Task: estimate the SevenNet-0 (machine-learned potential) result for hcp Au in P63/mmc.
Answer: cell volume (2 atoms) 36.31 Å³

Q: What does EAM (force field) give for A15 Zr3Au in Pm-3n?
A: The cell volume is 183.9 Å³ and the number of atoms in the cell is 8.

Q: What does PBE+D4 give for NaAuO in Cmme?
A: The volume of the conventional unit cell is 224.1 Å³ and the number of formula units Z is 4.

Q: What does PET-OMat-S (machine-learned potential) give for tetragonal Ta8In in I4/mmm, #139?
A: The cell volume is 336.6 Å³ and the number of formula units Z is 2.